Simulation summary

Mo1 Ti1 V2 (Fm-3m, no. 225) was studied in optB88-vdW, where its volume equals 14.6 Å³/atom.